Calculated properties

Within r²SCAN, NbRu6Si5 [Cmmm, orthorhombic] is found to have a calculated band gap of 0.00 eV.